Calculated properties

crystal, space group, functional, result
GeF4 (germanium tetrafluoride), "I-43m, no. 217", DFT (r2SCAN), Fröhlich electron–LO-phonon coupling constant α for the conduction band 2.99; E_b of the large electron polaron 152.6 meV; Fröhlich α_h 7.65; average energy of the polar LO modes 49 meV; ε_∞ (polaron model input) 1.85; zero-frequency permittivity ε(0) used in polaron modelling 3.0
defect chalcopyrite mercury gallium selenide, -, r2SCAN+rVV10, Fröhlich electron–LO-phonon coupling constant α for the conduction band 0.51; E_b of the large electron polaron 10.4 meV; Fröhlich α_h 1.01; binding energy of the large hole polaron 20.3 meV; average energy of the polar LO modes 20 meV; zero-frequency permittivity ε(0) used in polaron modelling 12.3
BaZr2SnO6, R3m, r2SCAN+rVV10, Fröhlich electron–LO-phonon coupling constant α for the conduction band 2.77; E_b of the large electron polaron 181.3 meV; Fröhlich α_h 4.43; binding energy of the large hole polaron 297.6 meV; zero-frequency permittivity ε(0) used in polaron modelling 41.9; average energy of the polar LO modes 63 meV
LiAgSe, "F-43m, no. 216", DFT (r2SCAN), Fröhlich electron–LO-phonon coupling constant α for the conduction band 0.49; E_b of the large electron polaron 14.1 meV; Fröhlich α_h 1.16; binding energy of the large hole polaron 33.5 meV; average energy of the polar LO modes 28 meV; ε_∞ (polaron model input) 7.25
Rb2TeBr2Cl4, "I4/m, no. 87", r2SCAN+rVV10, Fröhlich electron–LO-phonon coupling constant α for the conduction band 3.11; E_b of the large electron polaron 66.0 meV; average energy of the polar LO modes 20 meV; zero-frequency permittivity ε(0) used in polaron modelling 7.2
orthorhombic indium vanadate, -, DFT (r2SCAN), Fröhlich electron–LO-phonon coupling constant α for the conduction band 4.19; E_b of the large electron polaron 289.7 meV; Fröhlich α_h 2.84; binding energy of the large hole polaron 186.1 meV; average energy of the polar LO modes 63 meV; ε_∞ (polaron model input) 3.86
MgCrO4 (magnesium chromate), "Cmcm, no. 63", DFT (r2SCAN), Fröhlich electron–LO-phonon coupling constant α for the conduction band 3.90; E_b of the large electron polaron 284.3 meV; Fröhlich α_h 3.38; binding energy of the large hole polaron 241.8 meV; average energy of the polar LO modes 69 meV; ε_∞ (polaron model input) 3.49
Na2PbS2, "P-3m1, no. 164", DFT (r2SCAN), Fröhlich electron–LO-phonon coupling constant α for the conduction band 2.34; E_b of the large electron polaron 55.0 meV; Fröhlich α_h 3.85; binding energy of the large hole polaron 92.1 meV; ε_∞ (polaron model input) 5.73; zero-frequency permittivity ε(0) used in polaron modelling 47.1